Simulation summary

A15 Nb3Si in Pm-3n, at a temperature of 600 K
functional: r²SCAN
median free path (heat carriers): 33 nm
median speed (heat carriers): 3.1 km/s
median lifetime (heat carriers): 9.5 ps

CdMn3Br8 in R-3m, at 300 K
functional: r2SCAN+U+rVV10
median free path (heat carriers): 21 nm
median speed (heat carriers): 1.8 km/s
median lifetime (heat carriers): 11 ps

manganese phosphorus trisulfide in P-31m, at a temperature of 600 K
functional: r2SCAN+rVV10
median free path (heat carriers): 22 nm
median speed (heat carriers): 3.2 km/s
median lifetime (heat carriers): 6.3 ps

magnesium indium selenide in R-3m, at a temperature of 300 K
functional: r2SCAN+rVV10
median free path (heat carriers): 47 nm
median speed (heat carriers): 1.8 km/s
median lifetime (heat carriers): 25 ps

holmium pentaphosphide in P2_1/m, at a temperature of 300 K
functional: r²SCAN
median free path (heat carriers): 84 nm
median speed (heat carriers): 2.9 km/s
median lifetime (heat carriers): 25 ps

brownmillerite barium indate, at a temperature of 600 K
functional: r²SCAN
median free path (heat carriers): 18 nm
median speed (heat carriers): 2.4 km/s
median lifetime (heat carriers): 7.0 ps

holmium thiophosphate in I4_1/acd, at a temperature of 600 K
functional: r²SCAN
median free path (heat carriers): 24 nm
median speed (heat carriers): 2.4 km/s
median lifetime (heat carriers): 9.7 ps

Ba6PdSe5 in C2/m, at a temperature of 600 K
functional: r2SCAN+rVV10
median free path (heat carriers): 16 nm
median speed (heat carriers): 1.7 km/s
median lifetime (heat carriers): 9.1 ps

BaPt(BO3)2 in R-3, at 600 K
functional: r²SCAN
median free path (heat carriers): 25 nm
median speed (heat carriers): 2.7 km/s
median lifetime (heat carriers): 7.3 ps

Na3SnSi3O9F in C2/m, at a temperature of 600 K
functional: r²SCAN
median free path (heat carriers): 8.0 nm
median speed (heat carriers): 3.0 km/s
median lifetime (heat carriers): 2.8 ps

Ba2CrSbO6 in Fm-3m, at a temperature of 300 K
functional: r2SCAN+U
median free path (heat carriers): 69 nm
median speed (heat carriers): 3.4 km/s
median lifetime (heat carriers): 15 ps

Cu2ZnGeTe2S2 in C2, at a temperature of 300 K
functional: r²SCAN
median free path (heat carriers): 110 nm
median speed (heat carriers): 2.3 km/s
median lifetime (heat carriers): 49 ps

lithium scandium tetrafluoride in I4_1/a, at a temperature of 600 K
functional: r²SCAN
median free path (heat carriers): 4.4 nm
median speed (heat carriers): 3.1 km/s
median lifetime (heat carriers): 1.3 ps

La2FeAlO6 in R-3, at a temperature of 300 K
functional: r2SCAN+U
median free path (heat carriers): 3.2 nm
median speed (heat carriers): 2.6 km/s
median lifetime (heat carriers): 1.8 ps

MgAl2TeSe3 in P1, at a temperature of 600 K
functional: r2SCAN+rVV10
median free path (heat carriers): 42 nm
median speed (heat carriers): 2.2 km/s
median lifetime (heat carriers): 17 ps

hexagonal diamond silicon in P6_3/mmc, at a temperature of 600 K
functional: r²SCAN
median free path (heat carriers): 110 nm
median speed (heat carriers): 4.7 km/s
median lifetime (heat carriers): 21 ps

ordered BeTe0.5Se0.5 in P-4m2, at a temperature of 600 K
functional: r²SCAN
median free path (heat carriers): 49 nm
median speed (heat carriers): 2.5 km/s
median lifetime (heat carriers): 19 ps

ordered Cd0.75Zn0.25Se in P-43m, at a temperature of 300 K
functional: r2SCAN+rVV10
median free path (heat carriers): 99 nm
median speed (heat carriers): 1.8 km/s
median lifetime (heat carriers): 61 ps

Ga2AlVO6 in C2/c, at a temperature of 300 K
functional: r2SCAN+U
median free path (heat carriers): 160 nm
median speed (heat carriers): 4.0 km/s
median lifetime (heat carriers): 34 ps

In5As3S3 in Pmm2, at 300 K
functional: r2SCAN+rVV10
median free path (heat carriers): 71 nm
median speed (heat carriers): 1.7 km/s
median lifetime (heat carriers): 40 ps

CaMn3O(PO4)3 in P2_1/m, at a temperature of 300 K
functional: r2SCAN+U
median free path (heat carriers): 3.1 nm
median speed (heat carriers): 2.6 km/s
median lifetime (heat carriers): 1.4 ps

TiS3 in P21/m, at 300 K
functional: r2SCAN+rVV10
median free path (heat carriers): 33 nm
median speed (heat carriers): 3.2 km/s
median lifetime (heat carriers): 9.4 ps

Ca4Al2Si2O11 in C2, at a temperature of 300 K
functional: r²SCAN
median free path (heat carriers): 9.5 nm
median speed (heat carriers): 3.8 km/s
median lifetime (heat carriers): 2.2 ps

NaCaAsO4 in Pnma, at a temperature of 300 K
functional: r²SCAN
median free path (heat carriers): 23 nm
median speed (heat carriers): 2.9 km/s
median lifetime (heat carriers): 7.4 ps

Cu2InAlS4 in I-42m, at 600 K
functional: r²SCAN
median free path (heat carriers): 84 nm
median speed (heat carriers): 2.7 km/s
median lifetime (heat carriers): 22 ps

Mg2C3 in Pnnm, at 300 K
functional: r²SCAN
median free path (heat carriers): 68 nm
median speed (heat carriers): 4.4 km/s
median lifetime (heat carriers): 13 ps

SrCa2O3 in P-3m1, at a temperature of 300 K
functional: r²SCAN
median free path (heat carriers): 32 nm
median speed (heat carriers): 3.7 km/s
median lifetime (heat carriers): 7.6 ps

ordered Sr0.8Ca0.2F2 in I4/m, at a temperature of 300 K
functional: r²SCAN
median free path (heat carriers): 26 nm
median speed (heat carriers): 2.8 km/s
median lifetime (heat carriers): 8.1 ps

V2GaC MAX phase, at a temperature of 600 K
functional: r²SCAN
median free path (heat carriers): 13 nm
median speed (heat carriers): 3.1 km/s
median lifetime (heat carriers): 4.2 ps

Ba2Gd2Si4O13 in C2/c, at a temperature of 600 K
functional: r²SCAN
median free path (heat carriers): 14 nm
median speed (heat carriers): 2.5 km/s
median lifetime (heat carriers): 5.5 ps

half-Heusler zirconium nickel tin, at a temperature of 600 K
functional: r²SCAN
median free path (heat carriers): 22 nm
median speed (heat carriers): 2.8 km/s
median lifetime (heat carriers): 6.8 ps

BaSe2S in P-42_1m, at a temperature of 300 K
functional: r2SCAN+rVV10
median free path (heat carriers): 14 nm
median speed (heat carriers): 1.9 km/s
median lifetime (heat carriers): 6.7 ps